Computed values

Task: estimate the r2SCAN result for Pd9MnTi2 [P4/mmm, tetragonal].
Answer: d ln M/d ln V 0.21 and modulus of hydrostatic compression 181 GPa

Task: estimate the r2SCAN result for the Al2ZnS4(110) surface [I-4, tetragonal] (outermost layer half a layer of AlS2, subsurface ZnAlS2, from the bulk band edges).
Answer: conduction band minimum below the vacuum level 3.86 eV